Calculated properties

Compound & Space group & Case & Functional & Result \\
\hline
Y2ScAg & P4mm & on the lattice of Y2ScZn & DFT (r2SCAN) & mean nearest-neighbor separation 3.098 angstrom; avg. NN distance at the Ag site (12 neighbors) 3.176 angstrom \\
LaAuO2 & Pnnm, No. 58 & +1.5% biaxial (010) strain at constant perpendicular cell length & hybrid DFT (HSE06) & mean nearest-neighbor separation 2.119 angstrom; smallest first-neighbour distance of gold 2.002 angstrom; longest Au–X distance (X = first-shell neighbor) 2.002 angstrom \\
Cs2PtF4Cl2 (100) & I4/mmm, No. 139 & 13.9 Å slab & hybrid DFT (HSE06) & mean nearest-neighbor separation 2.324 angstrom; separation of the film's two opposite outermost atomic planes 13.17 angstrom; shortest nearest-neighbor distance 1.946 angstrom \\
La6NiSn2 (111) & Fm-3m, No. 225 & 17.6 Å slab & DFT (r2SCAN) & mean nearest-neighbor separation 2.868 angstrom; separation of the film's two opposite outermost atomic planes 14.87 angstrom; shortest nearest-neighbor distance 2.617 angstrom \\